Migration of the germanium interstitial in zinc blende InP (q = +2) was studied in RPA+ on r2SCAN's orbitals, where its activation energy for 3D migration equals 1.26 eV. Within r2SCAN, Cu2InGe in P21/m is found to have a shear modulus μ of 25.6 GPa, a Young's modulus of 69.4 GPa, a Poisson ratio of 0.36, a crystallographic density Dx of 7.90 g/cm^3, a bulk modulus B of 65.6 GPa and a universal elastic anisotropy (AU) of 8.9. Cr4InGeN2 in P-6m2 was studied in r2SCAN, where its mean net atomic charge of Cr from Bader analysis equals 1.10 e, its mean net atomic charge of In from Bader analysis equals -0.43 e, its mean net atomic charge of Ge from Bader analysis equals -0.72 e and its mean net atomic charge of N from Bader analysis equals -1.63 e. La2YZn2Ga2 in R-3m was studied in r2SCAN, where its calculated electronic band gap equals 0.00 eV. Within MACE-MPA-0 (machine-learned potential), Mn4PdPt in Amm2 is found to have a lowest optical-branch frequency at the BZ center (negative for an imaginary mode) of 74.25 1/cm. LiMgRhO4 in Imma was studied in r2SCAN, where its mean Li Bader volume equals 3.3 Å^3, its mean Mg Bader volume equals 4.5 Å^3, its mean Rh Bader volume equals 10.3 Å^3 and its mean O Bader volume equals 14.3 Å^3. Ir-193 Moessbauer spectrometry of Ta3IrN in Cmcm was studied in r2SCAN, where its isomer shift (IS) at the Ir site relative to Ir metal equals 1.31 mm/s. Within r2SCAN with HSE06 band edges, C on O's site in BaNiO2 in Cmcm (remark: further charges may be stable) is found to have a ZPL position for hole capture by a center of charge -1 of 1.59 eV, a structural relaxation energy after a defect of charge -1 captures a hole of 0.48 eV, a mean phonon energy of the q → q + 1 hole-capture transition with q = -1 of 61 meV, a lower bound on the HR factor for hole capture at charge -1 of 7.8, a classical hole capture barrier (q = -1) of 0.65 eV and a vertical emission energy for radiative hole capture by the -1 state of 1.11 eV. CB electrons in Mg2(BO3)F in Pnma was studied in HSE06 + spin-orbit coupling, where its Seebeck coefficient at 900 K and a carrier concentration of 1e+18 cm⁻³ equals -541 μV K⁻¹, its Seebeck coefficient at 900 K and a carrier concentration of 1e+19 cm⁻³ equals -344 μV K⁻¹ and its Seebeck coefficient at 900 K and a carrier concentration of 1e+20 cm⁻³ equals -162 μV K⁻¹. Within r2SCAN, PdPtSi in P-62m is found to have a density of electronic states at εF of 0.18 per eV per atom. Zr2AlSi2 in Immm was studied in r2SCAN, where its formation energy from the elements equals -0.80 eV/atom. Within HSE06, a boron vacancy next to a magnesium-for-boron substitution (V_{B}–Mg_{B}) in h-BN in P63/mmc (remark: Mg_B–v_B(-2) may not be converged; Mg_B–v_B can rearrange into a lower defect) is found to have a net magnetic moment of the defect with charge -2 of 0 μ_B. Within r2SCAN+rVV10, Na4PbGe2Te6 in C2 is found to have a mean net atomic charge of Na from Bader analysis of 0.85 e, a mean net atomic charge of Pb from Bader analysis of 0.80 e, a mean net atomic charge of Ge from Bader analysis of 0.40 e and a mean net atomic charge of Te from Bader analysis of -0.83 e. Within HISS, TiMoP2 in P-3m1 is found to have a calculated electronic band gap of 0.00 eV. ZnGa3Al in P-1 was studied in r2SCAN, where its interband imaginary permittivity ε″ at 3 eV equals 9.9 and its interband imaginary permittivity ε″ at 5 eV equals 1.6. LiSr2InB4O10 in P21/c was studied in r2SCANh, of the electrons alone, at long wavelengths, where its birefringence magnitude equals 0.089 and its n equals 1.688. NbSiP in P4/nmm was studied in HSE06, where its bulk modulus equals 186 GPa. Within r2SCAN, NaInSn in P63mc is found to have a minimum indium–tin bond distance d_min of 2.94 Å and a minimum sodium–indium bond distance d_min of 3.19 Å. Within PET-MAD-S 1.6+D3(BJ) (machine-learned potential), La3CuSnSe7 in P63 (-4.5% uniaxial strain along [11-20]) (remark: doubtful; without LO-TO splitting) is found to have an ω_max(Γ) of 251 1/cm. Be4Se3O in P-43m (-1% uniaxial strain along [110]) was studied in N12, where its lowest optical-branch frequency at the BZ center (negative for an imaginary mode) equals 151.2 1/cm, its mean electronic dielectric constant ε∞ equals 5.899 and its long-wavelength refractive index n∞ averaged over polarisation directions equals 2.429. ordered Y2Sn0.5Ge0.5Te in I-4m2 was studied in HSE06, where its calculated electronic band gap equals 0.00 eV. Within r2SCAN with HSE06 band edges, B on Si's site in BaSiF6 in R-3m (in the growth that favours it most) is found to have a formation energy ΔEf with the Fermi level at the center of the bandgap of 0.09 eV. V3W in P4/mmm was studied in r2SCAN, where its reflectivity (450 nm) equals 52 %, its reflectivity (550 nm) equals 54 %, its reflectivity (633 nm) equals 55 % and its reflectivity (650 nm) equals 56 %. Ga2TeS2 in I41md was studied in r2SCAN+rVV10, where its K/G equals 1.37, its speed of longitudinal sound waves equals 3.85 km/s, its sound velocity vT (shear mode) equals 2.34 km/s, its mean sound speed equals 2.59 km/s, its Debye temperature equals 262 K and its κ_min equals 0.55 W m⁻¹ K⁻¹. CsPd2F6 in Fd-3m was studied in HSE06, where its calculated electronic band gap equals 0.00 eV. Within HSE06, ordered Cd0.5Zn0.5SiSb0.5P1.5 in P1 (under 8 GPa pressure) is found to have a lowest optical-branch frequency at the BZ center (negative for an imaginary mode) of 59.96 1/cm. CB electrons in K2Na(NH2)3 in P42/m was studied in r2SCAN + spin-orbit coupling, where its Seebeck coefficient at 600 K and a carrier concentration of 1e+18 cm⁻³ equals -492 μV K⁻¹, its Seebeck coefficient at 600 K and a carrier concentration of 1e+19 cm⁻³ equals -296 μV K⁻¹ and its Seebeck coefficient at 600 K and a carrier concentration of 1e+20 cm⁻³ equals -125 μV K⁻¹. Y5Ge3C in P63/mcm was studied in r2SCAN, where its mean Y Bader volume equals 16.3 Å^3, its mean Ge Bader volume equals 34.3 Å^3 and its mean C Bader volume equals 18.5 Å^3. Mn2ScO6 in P-31m was studied in r2SCAN, where its bulk modulus equals 192 GPa. C6H7NO3 in P21/m was studied in HISS, where its calculated electronic band gap equals 4.95 eV. Within HSE06, the (014) PtSi3P2 surface in P1 (outermost layer PtSi2.5P1.5 (out of PtSi3P2), subsurface PtSi3P2, from the bulk band edges) is found to have a surface electron affinity of 4.05 eV. Within r2SCAN, Ta3InB3 in Cmcm is found to have a crystallographic density Dx of 12.31 g/cm^3, a signed distance to the hull of all other phases (positive above) of 131 meV atom⁻¹, an E_coh of 7.03 eV/atom and a density of states at the Fermi level of 0.30 per eV per atom.